Simulation summary

Ga2 La1 Lu1 Zr1 [I-4m2, #119], 8 GPa by DFT (r2SCAN) → mean atomic volume 22.6 A^3/atom